First-principles data

formula & space group & method & result \\
\hline
As4Ga2In3Sb & Cm, no. 8 & DFT (PBEsol) & conventional cell volume 540.6 Å³; number of formula units Z 2 \\
Al4InPSb4 & I-4, no. 82 & SevenNet-l3i5 (machine-learned potential) & unit cell volume 584.3 Å³; number of atoms in the cell 20 \\
Co4Fe3H & I4/mmm, no. 139 & DFT (PBE) & unit cell volume (Z = 2) 164.2 Å³; volume per atom 10.26 Å³ \\
RuCo3Ni & R3m & PET-OMat-S (machine-learned potential) & conventional cell volume (hexagonal axes, Z = 3) 174.3 Å³; volume per atom 11.62 Å³ \\
MgSe2Te4Zn5 & P3m1, no. 156 & PET-OMAD-S (machine-learned potential) & conventional cell volume 321.9 Å³; number of formula units Z 1 \\
LaNiSb & P6_3/mmc, no. 194 & PET-OMat-S (machine-learned potential) & volume of the unit cell (Z = 4) 286.4 Å³ \\
zinc-blende ZnSe & - & SCAN & unit cell volume 180.2 Å³; number of formula units Z 4; volume per atom 22.52 Å³ \\
CaO8Sr2V2 & Cm, no. 8 & r2SCAN meta-GGA & cell volume V 357.0 Å³; number of formula units Z 2 \\